Calculated properties

CrNbRuSe6 in Cm | r2SCAN+rVV10 | formation enthalpy -0.59 eV per atom
RbRuCl6 in #66 | r2SCAN+rVV10 | formation enthalpy -1.15 eV per atom
C22H28Cl6O2Sn2 in #2 | r2SCAN+rVV10 | formation enthalpy -0.28 eV per atom
BiScS2 in P2/c | r2SCAN+rVV10 | formation enthalpy -1.44 eV per atom
Na5VCl8 in #65 | r2SCAN+U+rVV10 | formation enthalpy -1.91 eV per atom
Sc2(SeO3)2(SeO4) in #14 | r2SCAN+rVV10 | formation enthalpy -1.89 eV per atom
CoAu2AgIn in #156 | r2SCAN+rVV10 (remark: doubtful: it includes the strain energy of another functional's geometry) | formation enthalpy 0.10 eV per atom
In3AlN2As2 in P3m1 | HSE06 | formation enthalpy 0.05 eV per atom
NaLi2SbBr6 in #148 | PET-OMat-S (machine-learned potential) | formation enthalpy -1.31 eV per atom
BaAl2Ga2 in #139 | TM | formation enthalpy -0.40 eV per atom
GeSbS in C2/m | rev-vdW-DF2 | formation enthalpy -0.16 eV per atom
titanium tritelluride (TiTe3) in #11 | r2SCAN+D3(BJ) | formation enthalpy -0.58 eV per atom
BiIn2S4 in #74 | r2SCAN+rVV10 | formation enthalpy -0.55 eV per atom
VN2F4 in #2 | RPA@r2SCAN (remark: doubtful: it includes the strain energy of another functional's geometry) | formation enthalpy -1.99 eV per atom
Rb2Sn2SbBi in #156 | SevenNet-l3i5 (machine-learned potential) | formation enthalpy -0.32 eV per atom
CsGdSeS in #187 | r2SCAN+rVV10 | formation enthalpy -2.07 eV per atom